Calculated properties

Mg4Au3As (R-3m, no. 166) was studied in r2SCAN, where its R at λ = 450 nm equals 65 %, its R at λ = 550 nm equals 72 %, its R at λ = 633 nm equals 77 % and its R at λ = 650 nm equals 78 %. ZrRhCuGa (F-43m) was studied in r2SCAN, where its R at λ = 450 nm equals 53 %, its R at λ = 550 nm equals 42 %, its R at λ = 633 nm equals 36 % and its R at λ = 650 nm equals 38 %.